We ran PET-OMat-S (machine-learned potential) on the Cu-Au-Ni-Sn compound CuAuNiSn2 in P3m1, #156 and found that its lowest optical phonon at the zone centre (negative if imaginary) is 54.38 cm⁻¹.